Formula	Space group	Functional	Result
Ba2ErCu3O6	P4/mmm	r2SCAN	u_rms of O along c at 298 K 0.108 angstrom; √⟨u_⊥c²⟩ of O at 298 K 0.088 angstrom
La2FeAlO6	R-3	r2SCAN+U	u_rms of La along c at 298 K 0.074 angstrom; √⟨u_⊥c²⟩ of La at 298 K 0.070 angstrom; u_rms of Fe along c at 298 K 0.060 angstrom; √⟨u_⊥c²⟩ of Fe at 298 K 0.060 angstrom; u_rms of Al along c at 298 K 0.058 angstrom; √⟨u_⊥c²⟩ of Al at 298 K 0.059 angstrom
ScCoAl5	P4/mmm, No. 123	r2SCAN	u_rms of Sc along c at 298 K 0.063 angstrom; √⟨u_⊥c²⟩ of Sc at 298 K 0.065 angstrom; u_rms of Co along c at 298 K 0.068 angstrom; √⟨u_⊥c²⟩ of Co at 298 K 0.060 angstrom; u_rms of Al along c at 298 K 0.073 angstrom; √⟨u_⊥c²⟩ of Al at 298 K 0.079 angstrom
Zn2SnSiAs4	I-42m	r2SCAN	u_rms of Zn along c at 298 K 0.106 angstrom; √⟨u_⊥c²⟩ of Zn at 298 K 0.105 angstrom; u_rms of Sn along c at 298 K 0.097 angstrom; √⟨u_⊥c²⟩ of Sn at 298 K 0.090 angstrom; u_rms of Si along c at 298 K 0.086 angstrom; √⟨u_⊥c²⟩ of Si at 298 K 0.086 angstrom
SrNi2Fe(PO4)3	Imma, No. 74	r2SCAN+U	RMS atomic displacement (O, a axis, 298 K) 0.083 angstrom; root-mean-square displacement of oxygen atoms along b at 298 K 0.079 angstrom; u_rms of O along c at 298 K 0.079 angstrom
Li2AlO(BO3)	P21/c, No. 14	r2SCAN	RMS atomic displacement (Li, a axis, 298 K) 0.117 angstrom; root-mean-square displacement of lithium atoms along b at 298 K 0.107 angstrom; u_rms of Li along c at 298 K 0.113 angstrom; RMS atomic displacement (Al, a axis, 298 K) 0.083 angstrom; root-mean-square displacement of aluminum atoms along b at 298 K 0.070 angstrom; u_rms of Al along c at 298 K 0.075 angstrom
MgZnO2	P3m1, No. 156	r2SCAN	u_rms of Mg along c at 298 K 0.087 angstrom; √⟨u_⊥c²⟩ of Mg at 298 K 0.075 angstrom; u_rms of Zn along c at 298 K 0.083 angstrom; √⟨u_⊥c²⟩ of Zn at 298 K 0.083 angstrom; u_rms of O along c at 298 K 0.084 angstrom; √⟨u_⊥c²⟩ of O at 298 K 0.079 angstrom
Ag2Al2SeS3	C2, No. 5	r2SCAN	RMS atomic displacement (Ag, a axis, 298 K) 0.175 angstrom; root-mean-square displacement of silver atoms along b at 298 K 0.173 angstrom; u_rms of Ag along c at 298 K 0.156 angstrom; RMS atomic displacement (Al, a axis, 298 K) 0.103 angstrom; root-mean-square displacement of aluminum atoms along b at 298 K 0.104 angstrom; u_rms of Al along c at 298 K 0.104 angstrom
Rb2Li2SiO4	P-1, No. 2	r2SCAN	RMS atomic displacement (Rb, a axis, 298 K) 0.128 angstrom; root-mean-square displacement of rubidium atoms along b at 298 K 0.132 angstrom; u_rms of Rb along c at 298 K 0.134 angstrom; RMS atomic displacement (Li, a axis, 298 K) 0.109 angstrom; root-mean-square displacement of lithium atoms along b at 298 K 0.105 angstrom; u_rms of Li along c at 298 K 0.116 angstrom
CaNi3(P2O7)2	P21/c, No. 14	r2SCAN+U	RMS atomic displacement (P, a axis, 298 K) 0.063 angstrom; root-mean-square displacement of phosphorus atoms along b at 298 K 0.066 angstrom; u_rms of P along c at 298 K 0.061 angstrom; RMS atomic displacement (O, a axis, 298 K) 0.084 angstrom; root-mean-square displacement of oxygen atoms along b at 298 K 0.083 angstrom; u_rms of O along c at 298 K 0.085 angstrom
BaGeSiS4	P21/m, No. 11	r2SCAN+rVV10	RMS atomic displacement (Ba, a axis, 298 K) 0.113 angstrom; root-mean-square displacement of barium atoms along b at 298 K 0.129 angstrom; u_rms of Ba along c at 298 K 0.116 angstrom; RMS atomic displacement (Ge, a axis, 298 K) 0.105 angstrom; root-mean-square displacement of germanium atoms along b at 298 K 0.129 angstrom; u_rms of Ge along c at 298 K 0.128 angstrom
barium hexahydroxocuprate(II)	P21/c, No. 14	r2SCAN	RMS atomic displacement (Ba, a axis, 298 K) 0.105 angstrom; root-mean-square displacement of barium atoms along b at 298 K 0.096 angstrom; u_rms of Ba along c at 298 K 0.098 angstrom; RMS atomic displacement (Cu, a axis, 298 K) 0.106 angstrom; root-mean-square displacement of copper atoms along b at 298 K 0.099 angstrom; u_rms of Cu along c at 298 K 0.096 angstrom